Calculated properties

## F6 Li2 Ti1 (No. 162)
LAK results
cell volume V (9 atoms): 90.09 Å³

## Pt1 W3 (No. 221)
DFT-PBE results
volume of the unit cell: 63.48 Å³
number of formula units Z: 1

## VTi2NiSi4 (Pm)
DFT-PBE results
unit cell volume (Z = 1): 111.4 Å³

## Co1 O1 Sc2 (No. 166)
DFT-PBEsol results
cell volume (hexagonal axes): 158.6 Å³
number of formula units Z: 3
volume per atom: 13.22 Å³

## SrCa5S2Se4 (C2/m)
DFT-r2SCAN results
unit cell volume (24 atoms): 620.6 Å³

## S1 Se4 Zn5 (No. 82)
DFT-r2SCAN results
cell volume V: 438.4 Å³
number of atoms in the cell: 20

## B2 Cs1 In1 N2 (No. 187)
r²SCAN+rVV10 results
unit-cell volume (12 atoms): 264.1 Å³

## Mn1 Ni1 Sb2 (No. 164)
PET-OMat-S (machine-learned potential) results
remark: not the ground state
unit cell volume: 75.14 Å³
number of formula units Z: 1

## In1 Ru2 Sb5 (No. 123)
r²SCAN+rVV10 results
volume of the unit cell: 190.9 Å³
number of atoms in the cell: 8

## GaSBr (Pmn21)
r²SCAN+D4 results
volume of the unit cell: 152.7 Å³
number of atoms in the cell: 6

## Ba1 H3 Na1 Pd1 (No. 194)
DFT-r2SCAN results
unit cell volume: 193.1 Å³
number of formula units Z: 2

## HgZn4Se4Te (Cm)
DFT-PBEsol results
unit cell volume: 492.8 Å³
number of formula units Z: 2
volume per atom: 24.64 Å³